- C5H5N5O [P21/c]: HSE06 calculated band-gap energy 4.33 eV
- Bi2FePdO6 [P21/c]: HSE06 calculated band-gap energy 1.62 eV
- Au5Zn2Ga2 [C2/m]: r2SCAN calculated band-gap energy 0.00 eV
- V4O7F5 [P1]: HSE06 calculated band-gap energy 2.51 eV